Simulation summary

Q: What does r²SCAN give for TiVWAl (F-43m)?
A: The average atomic basin volume of titanium from Bader analysis is 10.4 Å3, the average atomic basin volume of vanadium from Bader analysis is 12.2 Å3, the average atomic basin volume of tungsten from Bader analysis is 24.1 Å3 and the average atomic basin volume of aluminum from Bader analysis is 13.9 Å3.